Calculated properties

Calculations on the (100) surface of Hf3N4 (C2/m) (ending in half a plane of Hf over N) with DFT-r2SCAN yield a bulk CBM minus lowest unoccupied surface-state energy of 0.28 eV and an azimuthally averaged tensile surface stress of -1.1 N/m.